Calculated properties

Crystal & Space group & System & Functional & Remark & Result & measured \\
\hline
crystalline W3MoN4 on amorphous Al2O3 with 7 O/nm² between them & - & - & r2SCAN & a learned potential made the glass & work function of the parted electrode 5.000 eV & - \\
AuCuNi3Sn2 & Cm & - & PET-OMat-S (machine-learned potential) & - & shear modulus (Hill average) 26.76 GPa; Young's modulus (Hill average) 74.29 GPa; Poisson's ratio (Hill average) 0.388; longitudinal speed of sound in a polycrystal 3.847 km/s; transverse speed of sound in a polycrystal 1.646 km/s; elastic Debye temperature 218.9 K & - \\
GaAu₅Pd₆ & Immm, #71 & - & r2SCAN & - & mean Bader charge (Pd) -0.02 e; mean Bader charge (Au) -0.13 e; mean Bader charge (Ga) 0.74 e & - \\
Cr₂S₃O₁₂ & R3̄, #148 & - & r²SCAN+U & - & energy above hull 0.0 meV/atom; density 3.08 g/cm³ & density 3.01 g/cm³ (298 K) \\
Al₃GaGd & I4mm, #107 & - & HSE06 & - & bulk modulus 77 GPa & - \\
MgTiRhGa & F-43m & - & r²SCAN shifted to the HSE06 gap & - & refractive index at long wavelengths 4.45; electronic permittivity 19.8; refractive index at 589 nm 7.78; onset of direct absorption at 1 per μm 1.86 eV; computed onset above band gap 0.73 eV; onset of direct absorption at 10 per μm 1.94 eV & - \\
Rb₆I₅Br & C2/m, #12 & - & r²SCAN+rVV10 & - & field gradient Vzz (Br) 0.25 ×10²¹ V/m²; field gradient's asymmetry (Br) 0.25; quadrupole coupling size (Br) 1.84 MHz; highest NQR line (Br) 0.932 MHz & - \\
PuSBr & Pmmn, #59 & - & r²SCAN+rVV10 & - & layer thickness between outermost nuclei 6.43 Å; layer spacing in the crystal 7.75 Å; shortest contact between layers 3.73 Å & - \\
PtLa₂BaTe₅ & P4/mbm, #127 & - & r²SCAN + spin-orbit coupling & - & valence spin splitting 0.00 meV; valence spin splitting coefficient α 0.00 eV Å; conduction spin splitting 0.00 meV; conduction spin splitting coefficient α 0.00 eV Å & - \\
AlWF₆ & Fm3̄m, #225 & - & MACE-MPA-0 (machine-learned potential) & - & volume 15.3 Å³/atom & - \\
RuIrF6 & R-3 & - & r2SCAN & - & energy above hull 20 meV/atom; cohesive energy 4.03 eV/atom; density 6.94 g/cm³; formation energy with spin-orbit coupling -1.714 eV/atom & - \\
LiNO3 & R-3c & - & PBEsol & - & static dielectric constant 7.0 & - \\
monoclinic Bi₂Te₄O₁₁ & - & vacant Bi site, 4e (0.14, 0.12, 0.08) & HSE06 & - & transition level above valence band (+3/+2) 0.32 eV; transition level below conduction band (+3/+2) 3.75 eV; transition level above valence band (+2/+1) 0.82 eV; transition level below conduction band (+2/+1) 3.24 eV; transition level above valence band (+1/-1) 1.19 eV; transition level below conduction band (+1/-1) 2.88 eV & - \\
Pr₄Na₅Si₄O₁₆F & I4̄, #82 & vacant F site & DD-RSH-CAM & 4f levels left out & transition level above valence band (+1/0) 6.30 eV; transition level below conduction band (+1/0) 2.04 eV; transition level above valence band (0/-1) 7.11 eV; transition level below conduction band (0/-1) 1.23 eV & - \\
Nb₂Ti₂BaO₆ & P4/mmm, #123 & - & r²SCAN+U & - & permittivity at 633 nm (ε1) 6.1; permittivity at 633 nm (ε2) 12 & - \\
GaCaLiN₂(100) & P2₁/c, #14 & top layer LiGa, then N & r2SCAN & - & outer atoms move out from slab middle (Li) 0.18 Å; outer atoms move out from slab middle (Ga) -0.13 Å & - \\